DFT results

According to PBEsol+DMFT, Ni₄Cu in C2/m has a coefficient of the T-linear term in the electronic heat capacity of 94.00 mJ/(mol K²).

According to PBEsol+DMFT, ZrW₂MoSi₄ in C2/m has a coefficient of the T-linear term in the electronic heat capacity of 9.768 mJ/(mol K²).

At the r2SCAN+rVV10 level, C7H7ClCoN2O4 in C2/c shows an entropy of lattice vibrations at 50 K of 26 J/(mol K), an entropy of lattice vibrations at 100 K of 84 J/(mol K), an entropy of lattice vibrations at 200 K of 180 J/(mol K), an entropy of lattice vibrations at 298 K of 264 J/(mol K), an entropy of lattice vibrations at 600 K of 471 J/(mol K) and an entropy of lattice vibrations at 1000 K of 678 J/(mol K).

According to r2SCAN, Ba2Cu3O6 in Fmmm has a ΔE_hull of 67 meV atom⁻¹, an energy of cohesion of 4.52 eV atom⁻¹, an electronic DOS g(EF) of 0.57 per eV per atom, a bare Sommerfeld coefficient of 14.6 mJ/(mol K²) and a volumetric mass density of 5.55 g/cm³.